P4/mmm MnPd(110) on P21/m ZrS3(001)
functional: r2SCAN+rVV10
remark: this method failed a lab check: work of separation
work of separation W_sep: 1.46 J m⁻²

cubic VFeSb(110)/tetragonal Sr2TiO4(001) interface
functional: r2SCAN+rVV10
work of separation W_sep: 1.38 J m⁻²
shortest interatomic distance across the interface: 1.74 angstrom
interface dipole Δ: 3.48 eV

Fm-3m LaN(100) on P63mc GaN(11-20)
functional: r2SCAN+rVV10
work of separation W_sep: 2.51 J m⁻²
shortest interatomic distance across the interface: 2.07 angstrom
interface dipole Δ: -2.92 eV

R-3m RbYS2(10-14) on Cmce FeSi2(201)
functional: r2SCAN+rVV10
work of separation W_sep: 1.10 J m⁻²
shortest interatomic distance across the interface: 2.18 angstrom
interface dipole Δ: -1.58 eV

P42/mnm MgF2(110) on Pnma YCuS2(100), fit 2
functional: r2SCAN+rVV10
work of separation W_sep: 0.386 J m⁻²
shortest interatomic distance across the interface: 2.28 angstrom
interface dipole Δ: -0.0868 eV

Cu(001) on KMgF3(110) (cubic perovskite structure)
functional: r2SCAN+rVV10
remark: this method failed a lab check: a work of adhesion's change between two substrates
work of separation W_sep: 0.540 J m⁻²
W_ad (capped at 2γ_metal): 0.543 J m⁻²
contact angle: 137 degrees

cubic YAg(100)/cubic RuS2(100) interface
functional: r2SCAN+rVV10
remark: this method failed a lab check: work of separation
work of separation W_sep: 3.40 J m⁻²

LaScO3(001) covered by Rh(111)
functional: r2SCAN+rVV10
remark: this method failed a lab check: a work of adhesion's change between two substrates
work of separation W_sep: 1.67 J m⁻²
W_ad (capped at 2γ_metal): 1.67 J m⁻²
contact angle: 112 degrees

P6422 TaSi2(10-10) on Pm-3m YB6(110)
functional: r2SCAN+rVV10
work of separation W_sep: 3.15 J m⁻²
shortest interatomic distance across the interface: 1.99 angstrom
work function of TaSi2 minus that of YB6: -1.71 eV

ZnTiO3(10−14) covered by TiN(001)
functional: r2SCAN+rVV10
remark: this method failed a lab check: a work of adhesion's change between two substrates
work of separation W_sep: 1.38 J m⁻²
W_ad (capped at 2γ_metal): 1.38 J m⁻²
contact angle: 103 degrees

hexagonal Nb2AlC(0001)/orthorhombic BiF3(010) interface
functional: r2SCAN+rVV10
remark: this method failed a lab check: work of separation
work of separation W_sep: 2.56 J m⁻²

ZrO2-terminated BaZrO3(001) covered by Cu3Au(111)
functional: r2SCAN+rVV10
remark: this method failed a lab check: a work of adhesion's change between two substrates
work of separation W_sep: 1.12 J m⁻²
W_ad (capped at 2γ_metal): 1.12 J m⁻²
contact angle: 108 degrees

cubic Ag(111)/monoclinic Pd7Se2(10-1) interface
functional: r2SCAN+rVV10
work of separation W_sep: 2.32 J m⁻²
shortest interatomic distance across the interface: 2.58 angstrom
work function of Ag minus that of Pd7Se2: -0.582 eV

cubic Co(111)/cubic K2Se(111) interface
functional: r2SCAN+rVV10
remark: this method failed a lab check: work of separation
work of separation W_sep: 0.57 J m⁻²

Cu(001) on Ta-ended Ta2N(10−11) (ε-Fe2N structure)
functional: r2SCAN+rVV10
work of separation W_sep: 4.11 J m⁻²
W_ad (capped at 2γ_metal): 4.04 J m⁻²
contact angle: 0 degrees
film–substrate separation: 1.12 angstrom

cubic BaF2(111)/monoclinic SrGeO3(10-1) interface
functional: r2SCAN+rVV10
work of separation W_sep: 0.725 J m⁻²
shortest interatomic distance across the interface: 2.39 angstrom
interface dipole Δ: -1.20 eV

tetragonal ZrSiO4(100)/cubic GeTe(110) interface
functional: r2SCAN+rVV10
work of separation W_sep: 0.650 J m⁻²
shortest interatomic distance across the interface: 2.09 angstrom
interface dipole Δ: 0.00470 eV

rhombohedral Sr2NBr(0001)/tetragonal NbO2(101) interface
functional: r2SCAN+rVV10
work of separation W_sep: 0.656 J m⁻²
shortest interatomic distance across the interface: 2.71 angstrom
interface dipole Δ: 0.569 eV

Fdd2 PdF4(110) on R-3 CrBr3(0001)
functional: r2SCAN+rVV10
work of separation W_sep: 0.28 J m⁻²
shortest interatomic distance across the interface: 2.84 angstrom
interface dipole Δ: 2.23 eV

monoclinic ZnWO4(010)/tetragonal ZnF2(100) interface
functional: r2SCAN+rVV10
work of separation W_sep: 0.44 J m⁻²
shortest interatomic distance across the interface: 2.11 angstrom
interface dipole Δ: -0.57 eV

Cmcm ZrGe2(001) on Fddd RuAl2(111)
functional: r2SCAN+rVV10
remark: this method failed a lab check: work of separation
work of separation W_sep: 2.12 J m⁻²

TiSi(210) covered by Zn(0001)
functional: r2SCAN+rVV10
work of separation W_sep: 1.99 J m⁻²
contact angle: 0 degrees
film–substrate separation: 1.83 angstrom

I4/mmm SrGa4(112) on Pm-3m HfRu(100)
functional: r2SCAN+rVV10
work of separation W_sep: 3.73 J m⁻²
shortest interatomic distance across the interface: 2.53 angstrom
work function of SrGa4 minus that of HfRu: -0.16 eV

P-6m2 TaN(10-10) on Cmcm FeAl6(001)
functional: r2SCAN+rVV10
work of separation W_sep: 1.99 J m⁻²
shortest interatomic distance across the interface: 1.81 angstrom
work function of TaN minus that of FeAl6: 0.949 eV